First-principles data

r²SCAN predicts that the (011) surface of CuInSeS (I212121) (ending in Cu over S and, on the other side, ending in Se over In) has a mean surface energy of 0.46 J/m² and a mean tensile surface stress averaged over directions of -0.1 N/m.

r2SCAN+rVV10 predicts that the (001) surface of LiLaBi2 (P4/nmm) (ending in 2 Bi over La and, on the other side, ending in La over Bi) has a mean surface energy of 1.12 J/m² and a mean tensile surface stress averaged over directions of -0.3 N/m.